Computed values

- LaPdIn3 [I4mm]: MACE-MPA-0 (machine-learned potential) unit cell volume (Z = 2) 253.3 Å³
- fayalite (ferrous orthosilicate): vdW-DF-cx unit cell volume (Z = 4) 294.3 Å³